| formula | symmetry | case | theory | remark | result |
|---|---|---|---|---|---|
| Nb2Se3 | No. 11 | - | r2SCAN+rVV10 | - | mean atoms-in-molecules (AIM) charge on Nb 1.30 e; mean atoms-in-molecules (AIM) charge on Se -0.87 e |
| NaMgAs(001)/GaAs(110) interface | - | - | r2SCAN+rVV10 with HSE06 band edges | - | ΔE_v (film relative to the substrate) 0.976 eV; ΔE_c (film relative to the substrate) 1.43 eV |
| Co4MnGe6 | No. 164 | - | r²SCAN | - | signed spin polarisation of the current (majority +, minority −) 0.00 %; ω_p,min over all directions 1.22 eV; free-carrier plasma frequency along the direction where it is highest 3.46 eV; ρλ figure of merit 22.1 10⁻¹⁶ Ω m²; ρλ along the best axis 15.6 10⁻¹⁶ Ω m²; ρλ along the worst axis 130.1 10⁻¹⁶ Ω m² |
| CsHf6C2N4F21 | No. 12 | - | r2SCANh | - | enthalpy of formation -3.34 eV/atom |
| ordered TaW0.5Mo0.5 | No. 216 | - | TM | - | electronic density of states near the Fermi level (within about 0.2 eV) 0.727 states/eV per atom; mean carrier speed at the Fermi energy 6.540 10⁵ m/s |
| Cu3GeSe4 | No. 121 | - | r²SCAN | - | G-modulus 26.3 GPa; Young's modulus of elasticity 70.3 GPa; transverse contraction ratio 0.34; theoretical density 5.70 g/cc; bulk modulus B 72.0 GPa; universal anisotropic index 0.93 |
| BaBi2Al2O7 | R32 | +0.75% biaxial strain in the (0001) plane | GGA-PBEsol | - | strain energy 0.826 meV/atom; avg. in-plane stress (+ = tension) 0.999 GPa |
| AgPt3Pd2 | No. 164 | - | r²SCAN | - | C_abs/V of a small sphere in water (400–700 nm) 15 μm²/μm³; C_abs/V of a small sphere in water (700–1350 nm) 2.6 μm²/μm³ |
| VFeLi4Te2O12 | No. 1 | - | r2SCAN+U | - | average volume per atom 9.8 A^3/atom |
| Ga2Se2S | No. 9 | - | r²SCAN | signs depend on the cell's orientation | EO coefficient r33 3.32 pm/V; EO coefficient r13 -3.07 pm/V; EO coefficient r51 -1.82 pm/V; EO coefficient r42 -1.80 pm/V; EO coefficient r11 1.56 pm/V; EO coefficient r53 0.97 pm/V |
| AlB5N6 | No. 156 | external pressure of 2.5 GPa | r²SCAN | - | lowest ω_opt(Γ) (< 0 if imaginary) 163.1 cm-1; direction-averaged lattice contribution to the thermal conductivity at 300 K 222.6 W/mK; phonon thermal conductivity κ_ph in the plane normal to c at 300 K 286.9 W/mK; mean κ_lat of the monoisotopic crystal at T = 300 K 280.5 W/mK |
| Zn4CuPt | No. 12 | - | GGA-PBEsol | - | electronic density of states near the Fermi level (within about 0.2 eV) 0.299 states/eV per atom; Hill-averaged shear modulus G_H 41.72 GPa; Young's modulus (Voigt–Reuss–Hill average) 114.1 GPa; ħω_p (directional average) 7.416 eV; ρ × λ (directional average) 9.041 10⁻¹⁶ Ω m²; ν_VRH 0.368 |
| PdFeAcH6 | No. 187 | - | r²SCAN | - | average volume per atom 10.0 A^3/atom |
| HgAgF6 | No. 2 | - | r²SCAN | - | G-modulus 9 GPa; Young's modulus of elasticity 23 GPa |
| C2/m TaSb2(001) on P63mc MoN(10-10) | - | - | r2SCAN+rVV10 | - | W_sep 3.20 J m-2; closest atomic contact across the interface 2.01 Å; CPD -0.53 eV |
| ordered GeSe0.75S0.25 | No. 166 | - | r2SCAN+rVV10 | - | theoretical density 5.02 g/cc; energy relative to the most stable decomposition products 10 meV/atom; cohesion energy 3.67 eV/atom |